{"compound": "MnPtSe3S", "space_group": "Pm", "method": "SCAN+rVV10", "remark": "doubtful: the cell isn't fully relaxed", "unit cell volume [Å³]": 124.8, "number of formula units Z": 1}
{"compound": "Cu2InAlS4", "space_group": "P-3m1", "method": "DFT-PBEsol", "unit cell volume [Å³]": 162.3, "number of formula units Z": 1, "volume per atom [Å³]": 20.29}
{"compound": "Li5Co3O8", "space_group": "C2/m", "method": "r2SCAN+U", "unit cell volume [Å³]": 252.5, "number of atoms in the cell": 32}
{"compound": "CuGaCl4", "space_group": "I-4", "method": "PET-MAD-S 1.6 (machine-learned potential)", "unit cell volume (Z = 2) [Å³]": 299.4}
{"compound": "Pd2Ni2GeSi3", "space_group": "Pm", "method": "DFT-PBEsol", "unit-cell volume (8 atoms) [Å³]": 108.6}
{"compound": "Ni7Ge2Si", "space_group": "I4/mmm", "method": "PET-OMat-S (machine-learned potential)", "conventional cell volume [Å³]": 247.2, "number of atoms in the cell": 20}
{"compound": "Pb2SnS2Te", "space_group": "P3m1", "method": "r2SCAN+SOC", "volume of the unit cell (6 atoms) [Å³]": 170.3}
{"compound": "LaPtBeO", "space_group": "P4/nmm", "method": "DFT-PBEsol", "unit cell volume (Z = 2) [Å³]": 133.7}
{"compound": "ZrHfPt", "space_group": "P4/nmm", "method": "DFT-PBEsol", "volume of the unit cell (6 atoms) [Å³]": 114.6}
{"compound": "Se2S7", "space_group": "P1", "method": "PBE+D3(BJ)", "volume of the conventional unit cell [Å³]": 210.5, "number of formula units Z": 1}
{"compound": "hexagonal palladium silicide", "method": "rev-vdW-DF2", "unit cell volume [Å³]": 128.2, "number of atoms in the cell": 9}
{"compound": "V2Al3", "space_group": "C2/m", "method": "PET-MAD-S 1.6 (machine-learned potential)", "cell volume [Å³]": 144.7, "number of formula units Z": 2, "volume per atom [Å³]": 14.47}
{"compound": "MgHf2Ir3", "space_group": "P4/mmm", "method": "AM05", "unit cell volume (6 atoms) [Å³]": 97.81, "volume per atom [Å³]": 16.30}
{"compound": "SrPb2NdGaTi3O12", "space_group": "P21", "method": "DFT-r2SCAN", "unit-cell volume (Z = 2) [Å³]": 481.6}
{"compound": "Ba2SbNbO6", "space_group": "P4/mmm", "method": "MACE-MPA-0 (machine-learned potential)", "unit-cell volume [Å³]": 155.4, "number of atoms in the cell": 10}
{"compound": "silver nitrate", "space_group": "I-4", "method": "r2SCAN+rVV10", "unit cell volume (40 atoms) [Å³]": 496.0}
{"compound": "MgZn3Ge4As8", "space_group": "P1", "method": "PET-OMat-S (machine-learned potential)", "unit cell volume (16 atoms) [Å³]": 385.1}
{"compound": "PbWO3", "space_group": "Pm-3m", "method": "AM05", "unit cell volume [Å³]": 63.09, "number of atoms in the cell": 5}
{"compound": "RbLi2AlF6", "space_group": "R-3c", "method": "DFT-r2SCAN", "unit cell volume (hexagonal axes, Z = 6) [Å³]": 829.8, "volume per atom [Å³]": 13.83}
{"compound": "titanium dioxide-B", "method": "PET-OMat-S (machine-learned potential)", "unit cell volume (24 atoms) [Å³]": 293.5}
{"compound": "BeCdHgTe3", "space_group": "Cm", "method": "rSCAN", "conventional cell volume (Z = 2) [Å³]": 367.3}
{"compound": "BiSnO2Br", "space_group": "Fmm2", "method": "DFT-PBEsol", "volume of the conventional unit cell (Z = 12) [Å³]": 1142}
{"compound": "TlLaSTe", "space_group": "R3m", "method": "WC", "unit cell volume (hexagonal axes) [Å³]": 385.3, "number of atoms in the cell": 12, "volume per atom [Å³]": 32.11}
{"compound": "In3Se2", "space_group": "R-3m", "method": "r2SCAN+rVV10", "unit-cell volume (hexagonal axes) [Å³]": 395.1, "number of formula units Z": 3, "volume per atom [Å³]": 26.34}
{"compound": "Zr4CuC2N", "space_group": "R-3m", "method": "DFT-r2SCAN", "volume of the conventional unit cell (hexagonal axes) [Å³]": 340.7, "number of atoms in the cell": 24}
{"compound": "Mo2Si", "space_group": "P-31m", "method": "DFT-PBEsol", "cell volume V (Z = 3) [Å³]": 155.4}
{"compound": "scandium sesquichloride", "space_group": "C2/m", "method": "r2SCAN+rVV10", "volume of the conventional unit cell (20 atoms) [Å³]": 444.2}
{"compound": "ScPd5Ag2", "space_group": "I4/mmm", "method": "DFT-PBEsol", "unit-cell volume (Z = 2) [Å³]": 247.3}
{"compound": "SrAg3GaSe4", "space_group": "C2/m", "method": "DFT-r2SCAN", "unit cell volume [Å³]": 852.8, "number of formula units Z": 4, "volume per atom [Å³]": 23.69}
{"compound": "hexagonal lithium peroxide", "space_group": "P63/mmc", "method": "PET-OMAD-S+D3(BJ) (machine-learned potential)", "unit cell volume (8 atoms) [Å³]": 61.10}
{"compound": "Ga2SeS3", "space_group": "P1", "method": "PET-OMAD-S (machine-learned potential)", "conventional cell volume [Å³]": 130.1, "number of atoms in the cell": 6}
{"compound": "potassium hexafluoropalladate(IV)", "space_group": "Fm-3m", "method": "PET-MAD-S 1.6 (machine-learned potential)", "volume of the conventional unit cell (36 atoms) [Å³]": 549.5}